r²SCAN run on NiTc₂U in #139 finished: cell volume V = 121.2 Å³, number of atoms in the cell = 8
r²SCAN run on HP-Bi₂O₃ finished: cell volume V = 321.0 Å³, number of atoms in the cell = 20, volume per atom = 16.05 Å³
GGA-PBEsol run on HfMoN2 in P-6m2 finished: cell volume V (4 atoms) = 49.46 Å³
r²SCAN run on Au₂CsF₇ in #1 finished: cell volume V (10 atoms) = 191.7 Å³
PET-OMAD-S (machine-learned potential) run on BaScZn₂ in #123 finished: cell volume V = 94.76 Å³, number of formula units Z = 1
HSE run on CaN₂Ti in #129 finished: cell volume V = 106.9 Å³, number of atoms in the cell = 8
OFR2 run on Hf2ZrAl3 in Cmmm finished: cell volume V = 221.9 Å³, number of formula units Z = 2
PET-OMAD-S (machine-learned potential) run on AsMg₂PZn in #156 finished: cell volume V (5 atoms) = 94.40 Å³
GGA-PBE run on AsCr₆Si in #200 (remark: doubtful) finished: cell volume V (8 atoms) = 93.91 Å³, volume per atom = 11.74 Å³
PET-OMat-S (machine-learned potential) run on Ag₂Ru in #225 finished: cell volume V (Z = 4) = 242.2 Å³
r2SCAN+rVV10 run on GeSiTe2 in R3m finished: cell volume V (hexagonal axes) = 312.4 Å³, number of formula units Z = 3
PW91 run on cubic NSc finished: cell volume V = 92.03 Å³, number of atoms in the cell = 8, volume per atom = 11.50 Å³